Calculated properties

| Compound | Space group | Functional | Result |
|---|---|---|---|
| CdHgTe2 | P-4m2, tetragonal | LDA | conventional cell volume (4 atoms) 131.7 Å³; volume per atom 32.93 Å³ |
| La2Pt8NiPd | P6/mmm, hexagonal | r²SCAN | volume of the unit cell (24 atoms) 435.8 Å³ |
| Cs2GeI4 | I4/mmm, tetragonal | HSE06 | cell volume (14 atoms) 674.4 Å³; volume per atom 48.17 Å³ |
| SrLa2ZnO5 | Pnma, orthorhombic | r²SCAN | conventional cell volume (36 atoms) 558.0 Å³; volume per atom 15.50 Å³ |
| Zr3SSe5 | P31m, trigonal | PET-MAD-S 1.6+D3(BJ) (machine-learned potential) | unit cell volume 225.1 Å³; number of atoms in the cell 9 |
| ilmenite cadmium titanate | R-3, rhombohedral | PBEsol | unit cell volume (hexagonal axes) 353.3 Å³; number of atoms in the cell 30; volume per atom 11.78 Å³ |
| Nb3Ru4Al | P4/mmm, tetragonal | r²SCAN | volume of the unit cell 121.8 Å³; number of atoms in the cell 8 |
| CGe2Si2 | R3m | PBEsol | unit-cell volume (hexagonal axes, Z = 6) 499.8 Å³; volume per atom 16.66 Å³ |
| GaNbWS5 | P63mc, hexagonal | r2SCAN+rVV10 | volume of the conventional unit cell (Z = 2) 300.0 Å³ |
| CF5NS2 | P-1, triclinic | PBEsol+D3 | cell volume V (Z = 2) 234.9 Å³; volume per atom 13.05 Å³ |
| ZnGeSiO5 | C2/c | r2SCAN+rVV10 | unit cell volume 340.5 Å³; number of formula units Z 4 |
| LaScSi | I4/mmm, tetragonal | r²SCAN | unit cell volume 308.4 Å³; number of formula units Z 4 |